1. tetragonal Ni6PdAl (#123): DFT (r2SCAN) theoretical E_gap 0.00 eV
2. monoclinic C8H9NO6 (#7): r2SCAN+rVV10 theoretical E_gap 3.22 eV
3. CdZn7S5Se3 (P3m1): DSH theoretical E_gap 2.32 eV
4. tetragonal Ba2MgZnGe2 (#115): DFT (r2SCAN) theoretical E_gap 0.00 eV
5. orthorhombic La4RhPt3 (#25): DFT (r2SCAN) theoretical E_gap 0.00 eV
6. cubic AgAt (silver astatide) (#216): HISS theoretical E_gap 1.85 eV
7. monoclinic CsAgCdCl4 (#11): hybrid DFT (HSE06) theoretical E_gap 3.84 eV
8. cubic IrSbTe (#198), (111) biaxial strain, ε∥ = +2%, ε⊥ = 0: r2SCANh theoretical E_gap 1.41 eV
9. NaLi2YBi2 (P-3m1): hybrid DFT (HSE06) theoretical E_gap 0.23 eV
10. orthorhombic Ba2YGaS5 (#36): hybrid DFT (HSE06) theoretical E_gap 2.66 eV
11. tetragonal Ti5Ru4Pd(101) slab (#123), thickness t = 9.0 Å: DFT (PBEsol) theoretical E_gap 0.00 eV
12. Y2O2(O2) (P-3m1): DFT (r2SCAN) theoretical E_gap 3.43 eV
13. Mg2ScSbO6 (R3): DD-RSH-CAM with spin-orbit coupling theoretical E_gap 7.28 eV
14. rhombohedral HgCoF2 (#166): hybrid DFT (HSE06) theoretical E_gap 0.00 eV
15. Ag0.233Cu0.767GaO2 (#166), random substitutional alloy: hybrid DFT (HSE06) theoretical E_gap 2.28 eV
16. tetragonal Ho5CuS4 (#87): hybrid DFT (HSE06) (remark: 4f levels left out) theoretical E_gap 0.00 eV